{"compound": "Ba₂HfSnO₆", "space_group": "Fm-3m", "system": "holes in the valence band", "method": "HSE06+SOC", "(S²σ/τ)_max at T = 300 K [×10¹⁰ W/(m K² s)]": 34, "(S²σ/τ)_max at T = 600 K [×10¹⁰ W/(m K² s)]": 60, "(S²σ/τ)_max at T = 900 K [×10¹⁰ W/(m K² s)]": 75}
{"compound": "ZnAlON", "space_group": "Pmc2₁", "system": "n-type carriers", "method": "HSE06+SOC", "(S²σ/τ)_max at T = 300 K [×10¹⁰ W/(m K² s)]": 2.3, "(S²σ/τ)_max at T = 600 K [×10¹⁰ W/(m K² s)]": 6.2, "(S²σ/τ)_max at T = 900 K [×10¹⁰ W/(m K² s)]": 11}
{"compound": "cubic BaF2", "space_group": "Fm-3m", "system": "holes", "method": "r²SCAN+SOC", "remark": "The holes are so heavy that they may hop rather than move in bands, which the calculation assumes", "(S²σ/τ)_max at T = 300 K [×10¹⁰ W/(m K² s)]": 33, "(S²σ/τ)_max at T = 600 K [×10¹⁰ W/(m K² s)]": 31, "(S²σ/τ)_max at T = 900 K [×10¹⁰ W/(m K² s)]": 30}
{"compound": "C₇H₆CuIN₄", "space_group": "C2", "system": "n-type carriers", "method": "HSE06+SOC", "remark": "The electrons are so heavy that they may hop rather than move in bands, which the calculation assumes", "(S²σ/τ)_max at T = 300 K [×10¹⁰ W/(m K² s)]": 8.6, "(S²σ/τ)_max at T = 600 K [×10¹⁰ W/(m K² s)]": 7.3, "(S²σ/τ)_max at T = 900 K [×10¹⁰ W/(m K² s)]": 6.0}